First-principles data

Task: estimate the DFT (r2SCAN) result for V6AuSn (Amm2).
Answer: energy of formation -0.09 eV per atom

Task: estimate the DFT (r2SCAN) result for Sr12Cu6In (Im-3).
Answer: energy of formation -0.06 eV per atom

Task: estimate the DFT (r2SCAN) result for Pt5SnSb (P4/mmm).
Answer: energy of formation -0.34 eV per atom

Q: What does DFT (r2SCAN) give for Bi5Sn2O12 (C2/m)?
A: The energy of formation is -1.39 eV per atom.

Q: What does optB86b-vdW give for ZrNiSi2 (Cmcm) (remark: doubtful: it includes the strain energy of another functional's geometry)?
A: The energy of formation is -0.75 eV per atom.

Task: estimate the DFT (r2SCAN) result for Ta4Al5 (I4/mmm).
Answer: energy of formation -0.28 eV per atom

Q: What does DFT (PBEsol) give for Cs2HgPbS4 (C2)?
A: The energy of formation is -0.64 eV per atom.

Task: estimate the DFT (PBEsol) result for KCdN3O6 (R3).
Answer: energy of formation -0.74 eV per atom

Task: estimate the DFT (PBEsol) result for La5Si (Cmmm).
Answer: energy of formation -0.18 eV per atom

Q: What does DFT (r2SCAN) give for Na3PaNp2N6 (C2/m)?
A: The energy of formation is -1.23 eV per atom.

Q: What does DFT (r2SCAN) give for Sr2Pd2Ga3 (C2/m)?
A: The energy of formation is -0.64 eV per atom.

Task: estimate the DFT (r2SCAN) result for HoPdSb (F-43m).
Answer: energy of formation -1.25 eV per atom